[GGA-PBEsol] ordered IrGa0.5Al0.5 (P4/mmm): direction-averaged resistivity scaling figure of merit (ρ0λ) = 18.96 10⁻¹⁶ Ω m², in-plane ρ0 × λ (⊥ c) = 18.14 10⁻¹⁶ Ω m², bulk resistivity × MFP, c direction = 20.87 10⁻¹⁶ Ω m², Poisson's ratio (Hill) = 0.375, aggregate compressional wave velocity VP = 4.777 km s⁻¹, polycrystalline transverse sound velocity = 2.136 km s⁻¹
[GGA-PBEsol] CaPdCuZn (R3m): direction-averaged resistivity scaling figure of merit (ρ0λ) = 10.94 10⁻¹⁶ Ω m², in-plane ρ0 × λ (⊥ c) = 9.131 10⁻¹⁶ Ω m², bulk resistivity × MFP, c direction = 18.14 10⁻¹⁶ Ω m², Poisson's ratio (Hill) = 0.292, aggregate compressional wave velocity VP = 3.947 km s⁻¹, polycrystalline transverse sound velocity = 2.140 km s⁻¹